Simulation summary

Zn<sub>2</sub>SnGeN<sub>4</sub> [Pmn2<sub>1</sub>, orthorhombic] / r2SCAN / constant-volume specific heat capacity at 298 K: 0.386 J/(g K)
La<sub>2</sub>(C<sub>3</sub>H<sub>2</sub>O<sub>6</sub>)<sub>3</sub>·6H<sub>2</sub>O [R32, rhombohedral] / r2SCAN+rVV10 / constant-volume specific heat capacity at 298 K: 0.818 J/(g K)
SnSbBS4 [P21] / r2SCAN+rVV10 / constant-volume specific heat capacity at 298 K: 0.390 J/(g K)
CdZn<sub>3</sub>Se<sub>4</sub> [Amm2, orthorhombic] / r2SCAN+rVV10 / constant-volume specific heat capacity at 298 K: 0.304 J/(g K)
Sr<sub>5</sub>SnSe<sub>6</sub> [C2/m, monoclinic] / r2SCAN+rVV10 / constant-volume specific heat capacity at 298 K: 0.282 J/(g K)
Na4Cd2Si3O10 [C2/c] / r2SCAN / constant-volume specific heat capacity at 298 K: 0.616 J/(g K)
CsOH (cesium hydroxide) [Pnma, orthorhombic] / r2SCAN / constant-volume specific heat capacity at 298 K: 0.362 J/(g K)
KCu<sub>2</sub>VS<sub>4</sub> [Ama2, orthorhombic] / r2SCAN / constant-volume specific heat capacity at 298 K: 0.516 J/(g K)